formula; symmetry; theory; remark; min. wavelength for anomalous dispersion (negative β2) in a waveguide [nm]
BaHgS2; Pmc2_1, orthorhombic; MPB, on r²SCAN+rVV10 with the gap of HSE06; -; 909
YSc3O6; Ia-3, cubic; MPB, on r²SCAN with the gap of HSE06; -; 583
ordered MoSe0.5S1.5; P3m1, trigonal; MPB, on r²SCAN+rVV10 with the gap of HSE06; the shortest wavelength that was tried; 1177